Q: What does r2SCAN with HSE06 band edges give for a Sr vacancy (V(Sr)) in SrGa2Si2O8 (P21/c) (in the growth limit that most favours this defect) (remark: further charges may be stable)?
A: The defect formation energy with EF halfway between the VBM and CBM is 2.72 eV.

Task: estimate the r2SCAN with HSE06 band edges result for a Cu vacancy (V(Cu)) in Cu2CdGeSe3S (Cm) (in the growth limit that most favours this defect).
Answer: defect formation energy with EF halfway between the VBM and CBM 0.31 eV

Q: What does r2SCAN+rVV10 with HSE06 band edges give for Te-site Sb (Sb(Te)) in barium telluride (P63/mmc) (in the growth limit that most favours this defect)?
A: The defect formation energy with EF halfway between the VBM and CBM is 0.80 eV.

Q: What does r2SCAN+rVV10 with HSE06 band edges give for a F vacancy (V(F)) in Sb2F7 (P21/m) (site 2e, (x, y, z) = (0.85, 0.25, 0.79), μ limit with the lowest defect E_form) (remark: further charges may be stable; From another starting structure this defect rearranged the whole cell, so a lower form exists, its energies are upper limits, and its levels may be wrong)?
A: The defect formation energy with EF halfway between the VBM and CBM is 0.95 eV.

Q: What does r2SCAN with HSE06 band edges give for Be-site Mg (Mg(Be)) in BeSeO3·H2O (P212121) (in the growth limit that most favours this defect) (remark: further charges may be stable)?
A: The defect formation energy with EF halfway between the VBM and CBM is 0.71 eV.

Q: What does r2SCAN with HSE06 band edges give for interstitial H (H(i)) in calcium scandate (Cmcm) (in the growth limit that most favours this defect)?
A: The defect formation energy with EF halfway between the VBM and CBM is 0.25 eV.

Task: estimate the r2SCAN+rVV10 with HSE06 band edges result for an As vacancy (V(As)) in In4AsP3 (P-43m) (in the growth limit that most favours this defect) (remark: further charges may be stable).
Answer: defect formation energy with EF halfway between the VBM and CBM 2.07 eV

Task: estimate the r2SCAN with HSE06 band edges result for P-site C (C(P)) in KZn4P3 (R-3m) (3b site (0, 0, 0.5), under growth conditions most favorable to the defect).
Answer: defect formation energy with EF halfway between the VBM and CBM 2.01 eV

Task: estimate the r2SCAN with HSE06 band edges result for C-site Al (Al(C)) in Y4C7 (P21/c) (2a site at x = 0, y = 0, z = 0, growth conditions giving the lowest defect formation energy) (remark: further charges may be stable).
Answer: defect formation energy with EF halfway between the VBM and CBM 2.48 eV

Q: What does r2SCAN+rVV10 with HSE06 band edges give for Mg-site Sc (Sc(Mg)) in Mg2Al2S5 (P-3m1) (in the growth limit that most favours this defect)?
A: The defect formation energy with EF halfway between the VBM and CBM is -0.72 eV.

Task: estimate the r2SCAN with HSE06 band edges result for Li-site Cr (Cr(Li)) in rocksalt lithium hydride (in the growth limit that most favours this defect).
Answer: defect formation energy with EF halfway between the VBM and CBM 0.42 eV

Task: estimate the r2SCAN+rVV10 with HSE06 band edges result for interstitial H (H(i)) in TlSbP2Se6 (P21) (in the growth limit that most favours this defect) (remark: further charges may be stable).
Answer: defect formation energy with EF halfway between the VBM and CBM 1.31 eV

Q: What does r2SCAN with HSE06 band edges give for an As vacancy (V(As)) in Ca2BiO2(AsO4) (Cmc21) (in the growth limit that most favours this defect) (remark: further charges may be stable)?
A: The defect formation energy with EF halfway between the VBM and CBM is 3.85 eV.

Q: What does r2SCAN+rVV10 with HSE06 band edges give for a Sb antisite on the Te site (Sb(Te)) in SrLaSbTe (R3m) (in the growth limit that most favours this defect)?
A: The defect formation energy with EF halfway between the VBM and CBM is -0.03 eV.

Q: What does r2SCAN+rVV10 with HSE06 band edges give for interstitial H (H(i)) in t-barium tetrafluorostannate (in the growth limit that most favours this defect)?
A: The defect formation energy with EF halfway between the VBM and CBM is 1.28 eV.

Q: What does r2SCAN+rVV10 with HSE06 band edges give for As on Se's site in CuTiPSe5 (P-1) (site 2i at 0.09 0.08 0.29, in the growth that favours it most) (remark: further charges may be stable)?
A: The defect formation energy with EF halfway between the VBM and CBM is 0.67 eV.